Simulation summary

| Formula | Symmetry | Theory | Theoretical band gap [eV] | observed |
|---|---|---|---|---|
| orthorhombic scandium(III) sulfide | Fddd | LC-ωPBE | 6.69 | band gap = 2.8 eV |
| NiGeF6 | R-3 | HSE06 | 6.38 | - |